Computed values

When tetragonal La₂CoSiO₆ in P4/mmm, no. 123 is calculated with PBEsol, the unit cell volume (10 atoms) is 107.3 Å³.

When rhombohedral Li₂YBiTe (lithium yttrium bismuth telluride) in R3̄m, no. 166 is calculated with r2SCAN+D4, the unit cell volume (hexagonal axes) is 824.1 Å³ and the number of formula units Z is 6.

We ran MACE-MPA-0+D3(BJ) (machine-learned potential) on monoclinic GeSiO₄ in Pc, no. 7 and found that its cell volume (12 atoms) is 182.5 Å³.

When cubic Mg₃Ga₁₀Sn₃P₁₆ (magnesium gallium tin phosphide) in P4̄3n, no. 218 is calculated with r²SCAN, the cell volume V (Z = 2) is 1404 Å³.